First-principles data

Q: What does PBEsol give for Hg2ZnCdS4 in Pm (2 + 2 superlattice) (remark: doubtful: the gap is so narrow that the bands may be inverted)?
A: The conduction-band effective mass is 0.05 m0.

Task: estimate the r²SCAN+U result for VNb4MgO12 in P1.
Answer: largest spin magnetic moment in an atom-centered sphere 2.06 Bohr magnetons

Q: What does PBEsol give for neutral Va(Al) (next to 8 Al and 4 V) in Al5Mn2V in I4/mmm (relative to the pure elements, supercell of 32 atoms)?
A: The ΔEf is 1.69 eV.

Q: What does r2SCAN give for CdZnSi2As4 in I-4?
A: The Fröhlich polaron constant α of conduction electrons is 0.090, the electron polaron stabilization energy is 2.9 meV, the electron polaron mass is 0.099 m0, the valence-band Fröhlich constant is 0.165, the stabilisation energy of the hole polaron is 5.2 meV and the mean energy of the longitudinal polar phonons is 32 meV.

Task: estimate the r²SCAN+U+rVV10 shifted to the HSE06 gap result for W6PCl17 in C2.
Answer: theoretical offset of the absorption onset above the band gap 0.01 eV, direct absorption onset at α = 10 μm⁻¹ 1.85 eV, optical absorption coefficient for vertical transitions at a wavelength of 589 nm 3.3 per μm and ideal solar cell efficiency η (thickness L = 0.5 μm, direct absorption) 30.8 %

Q: What does r2SCAN give for Zn2Pt4Y3 in C2/m?
A: The bulk modulus K is 114 GPa.

Q: What does r²SCAN+U+rVV10 give for Fe2NaFrCl8 in C2/m?
A: The largest spin magnetic moment in an atom-centered sphere is 3.90 Bohr magnetons.

Task: estimate the PET-MAD-S 1.6 (machine-learned potential) result for CuCdTeF in P4/nmm.
Answer: lowest optical phonon frequency at Γ (imaginary shown as negative) 27.74 1/cm

Task: estimate the HSE06 result for Rb4Na2BiSb in P-6m2.
Answer: theoretical energy gap 0.58 eV

Q: What does r²SCAN+rVV10 give for perovskite KZnF3 in Pm-3m?
A: The formation energy is -2.88 eV/atom.

Q: What does r²SCAN+rVV10 give for NpBrClF in R3m?
A: The ab-plane hole mass is 26 m0.

Q: What does r2SCAN give for Sr6In2Ga in Fmmm?
A: The electron occupation of the 5s subshell per indium atom is 1.7, the occupied In 5s band centre relative to EF is -5.14 eV, the electron occupation of the 5p subshell per indium atom is 3.0, the occupied In 5p band centre relative to EF is -1.20 eV, the electron occupation of the 4s subshell per gallium atom is 1.7 and the occupied Ga 4s band centre relative to EF is -5.69 eV.

Q: What does r²SCAN+rVV10 give for MgCd3Sb4 in Pc?
A: The shear modulus G is 21 GPa and the modulus of elasticity is 55 GPa.

Task: estimate the r²SCAN+rVV10 result for GaSbSe in P2/m.
Answer: V/N 27.1 Å3/atom

Task: estimate the HSE06 result for N(O)–Zn(Ga) in ZnGaInO4 in P2/m (chemically ordered alloy).
Answer: pairing energy (positive if bound) for Fermi level at the conduction band minimum -0.65 eV and pairing energy (positive if bound) for neutral pair from neutral constituents 0.45 eV

Q: What does r²SCAN+U give for AgCoF5 in C2/c?
A: The E_hull is 5 meV per atom and the crystallographic density Dx is 4.54 g/cm^3.